First-principles data

AuPd5 (P4/mmm, no. 123) by r2SCAN → cell volume 92.38 Å³, number of atoms in the cell 6, volume per atom 15.40 Å³
La2ScAlO6 (P4/mmm) by PBE → cell volume 122.2 Å³, number of formula units Z 1
Al2ZnAgY (I4mm, no. 107) by PET-MAD-S 1.6 (machine-learned potential) → cell volume (Z = 2) 190.5 Å³, volume per atom 19.05 Å³
RbLiTe (P4/nmm) by HSE06 → cell volume 194.6 Å³, number of formula units Z 2
CoZn3 (I4/mmm) by optB86b-vdW → cell volume 101.4 Å³, number of atoms in the cell 8
Ta9Co2S6 (P-62m, no. 189) by r2SCAN → cell volume 605.9 Å³, number of atoms in the cell 34, volume per atom 17.82 Å³
Sr3BPO3 (P6_3/mmc, no. 194) by SevenNet-0 (machine-learned potential) → cell volume (Z = 2) 313.5 Å³, volume per atom 19.60 Å³
delta-caesium tin iodide by AM05 → cell volume 915.4 Å³, number of atoms in the cell 20
CaGe2 (Cmmm) by LDA → cell volume (6 atoms) 131.8 Å³, volume per atom 21.97 Å³
PaTmO4 (P4/mmm, no. 123) by r2SCAN → cell volume (Z = 1) 75.24 Å³, volume per atom 12.54 Å³
Chevrel-phase Mo6LaSe8 by r2SCAN → cell volume (hexagonal axes) 958.9 Å³, number of formula units Z 3
Ga2AlPAs2 (P3m1) by PBEsol → cell volume 133.0 Å³, number of formula units Z 1, volume per atom 22.17 Å³